Simulation summary

At the DFT-r2SCAN level, Ag5GaAl2 [Pbam] shows a Fermi-level DOS projected onto Ag 4d orbitals (per eV per Ag atom) of 0.054, a Fermi-level DOS projected onto Ga 4s orbitals (per eV per Ga atom) of 0.15, a Fermi-level DOS projected onto Ga 4p orbitals (per eV per Ga atom) of 0.31 and a Fermi-level DOS projected onto Al 3p orbitals (per eV per Al atom) of 0.40.
At the DFT-HSE06 level, Ge₂Sb₂Se₅ [P3m1] shows a computed electronic band gap of 0.00 eV.
At the DFT-r2SCAN level, LaPt₄Zn [Cmmm] shows a modulus of the zinc nuclear quadrupole coupling e²Qq/h of 20.3 MHz and a Zn NQR frequency ν_NQR (highest line) of 5.47 MHz.
At the r2SCAN+rVV10 level, Zr₂SiAsSe₂ [P-4m2] shows a CIELAB lightness of 71, an a* (CIELAB colour) of 0.00, a b* value of -2 and a CIELAB chroma of 2.